| Crystal | Symmetry | System | Theory | Remark | Result |
|---|---|---|---|---|---|
| Ag₂RuSbO₆ | #5 | - | r2SCAN meta-GGA | - | theoretical minimum direct band gap 0.72 eV |
| Janus SnSSe | - | +1% isotropic strain within the (0001) plane | PBE+D3(BJ) | - | lowest Γ-point phonon frequency excluding acoustic modes (imaginary reported as negative) 142.9 1/cm |
| SbFeO3 | R3c | +1% biaxial strain in the (0001) plane, other dimensions held | GGA-PBEsol | doubtful | theoretical band-gap energy 1.0 eV |
| epsilon-Ag₃Sn | - | - | PBE+D3(BJ) | - | near-Fermi-level density of states (DOS, window half-width ≈ 0.2 eV) 0.268 states/eV per atom |
| Li₃Pd₄Pb | #123 | wavelength: 633, thickness: 10 | r2SCAN meta-GGA | - | C* (CIE L*C*h) 5; solar-weighted absorptance of a planar surface 31 %; luminous transmittance in daylight (10 nm film) 33 %; width of the hyperbolic energy window 0.00 eV; difference in %R between polarizations (λ = 633 nm) 8 points |
| Li₂NiMnO₄ | #3 | - | r2SCAN+U | - | volumetric mass density 4.69 g/cm^3; energy relative to competing phases 26 meV/atom |
| K₂Hg₃Se₄ | #72 | - | r2SCAN+rVV10 | - | average volume per atom 29 Å3/atom |
| AgTiO₂F | #46 | - | optB86b-vdW | - | magnetization M 0.0 μB per atom |
| ordered Mg₀.₇₅Zn₀.₂₅O | #139 | - | HSE06 hybrid DFT | - | magnetization M 0.0 μB per atom |
| Hf₂TiSnS₈ | #8 | atomically thin sheet, 1-layer-thick film | PBE+D3(BJ) | - | cleavage energy Ecl 0.4 J/m^2 |
| Sc₃Zr₃N₂S₄ | #156 | - | r2SCAN meta-GGA | - | formation energy from the elements -2.0 eV atom⁻¹ |
| Zr₃Ti₂Ir₃N | #193 | - | a learned potential, which relaxed it where DFT didn't | - | equilibrium volume predicted by a machine-learned interatomic potential 15.70 Å3/atom; formation energy after relaxation with a machine-learned potential only -1.088 eV atom⁻¹; MLIP E_hull (MLIP-relaxed structure) 5 meV/atom |
| VO | #63 | - | r2SCAN meta-GGA | - | largest atomic magnetic moment 2.02 Bohr magnetons; saturation magnetisation μ_0M_s 0.00 T |
| LiNb(AsO₄)₂ | #12 | - | r2SCAN+rVV10 | - | magnetization M 0.0 μB per atom |
| CdSnF₄ | #7 | - | r2SCAN+rVV10 | - | theoretical band-gap energy 2.5 eV |
| SrLaCu₂O₄ | #121 | - | GGA-PBE | - | magnetization M 0.0 μB per atom |